With WC, we obtain for Cs2SeN2 in R-3m a cell volume V (hexagonal axes, Z = 3) of 446.2 Å³ and a volume per atom of 29.75 Å³.
With SevenNet-l3i5 (machine-learned potential), we obtain for orthorhombic Ti2VZn in Cmmm (remark: doubtful: it relaxed to a cell whose proportions differ from the given one's by over 8%) a cell volume V of 122.8 Å³ and a number of atoms in the cell of 8.
With HSEsol, we obtain for tetragonal Ba4MgZn3Ge4 in I-42m a cell volume V of 627.1 Å³ and a number of formula units Z of 2.
With HSE06, we obtain for monoclinic Au6In2Sn in C2/m a cell volume V of 357.2 Å³ and a number of atoms in the cell of 18.
With MS2, we obtain for cubic Na2O in Fm-3m a cell volume V of 165.6 Å³, a number of atoms in the cell of 12 and a volume per atom of 13.80 Å³.
Calculations on trigonal IrCo2Si6 in P-3m1 with MACE-MPA-0 (machine-learned potential) yield a cell volume V of 124.6 Å³ and a number of atoms in the cell of 9.
Calculations on hexagonal MnIn in P6/mmm with r2SCAN yield a cell volume V (6 atoms) of 127.9 Å³.
Calculations on hexagonal HfMnGe in P-62m with r2SCAN yield a cell volume V (9 atoms) of 149.0 Å³.